formula; symmetry; theory; result
ordered ScSb0.2As0.8; I4/m; r²SCAN; Fermi-level DOS including spin-orbit effects 0.12 per eV per atom
S2Sc4Te; Cmcm; r²SCAN; Fermi-level DOS including spin-orbit effects 0.59 per eV per atom
Au5Sr; R32; r²SCAN; Fermi-level DOS including spin-orbit effects 0.26 per eV per atom
MoNb6Pt; Pm-3; r²SCAN; Fermi-level DOS including spin-orbit effects 0.99 per eV per atom
Pt2SnTe3; P-3m1; r2SCAN+rVV10; Fermi-level DOS including spin-orbit effects 0.39 per eV per atom
Al3LaPt2; C2/m; r²SCAN; "Fermi-level DOS including spin-orbit effects 0.43 per eV per atom; E_coh with spin-orbit coupling 5.25 eV atom⁻¹"
O4PtRh; P2/m; r²SCAN; "Fermi-level DOS including spin-orbit effects 0.39 per eV per atom; E_coh with spin-orbit coupling 4.43 eV atom⁻¹"
Ta2Nb3Au; P4/mmm; r²SCAN; Fermi-level DOS including spin-orbit effects 0.94 per eV per atom
Ca2Ga3Ir4Sn; P-4m2; r²SCAN; Fermi-level DOS including spin-orbit effects 0.41 per eV per atom
MnNbTaW; F-43m; r²SCAN; "Fermi-level DOS including spin-orbit effects 0.46 per eV per atom; E_coh with spin-orbit coupling 6.15 eV atom⁻¹"
Al4CaPt; Pmma; r²SCAN; "Fermi-level DOS including spin-orbit effects 0.22 per eV per atom; E_coh with spin-orbit coupling 4.24 eV atom⁻¹"
B3Ir7Zn5; Pmma; r²SCAN; "Fermi-level DOS including spin-orbit effects 0.29 per eV per atom; E_coh with spin-orbit coupling 5.01 eV atom⁻¹"
HfNi5P4; Immm; r²SCAN; "Fermi-level DOS including spin-orbit effects 0.49 per eV per atom; E_coh with spin-orbit coupling 4.89 eV atom⁻¹"
HfZr2Ge2; P4/mbm; r²SCAN; Fermi-level DOS including spin-orbit effects 0.73 per eV per atom
HfP3Sc2; C2/m; r²SCAN; "Fermi-level DOS including spin-orbit effects 0.25 per eV per atom; E_coh with spin-orbit coupling 5.66 eV atom⁻¹"
BaPt4Al4; I4/m; r²SCAN; Fermi-level DOS including spin-orbit effects 0.32 per eV per atom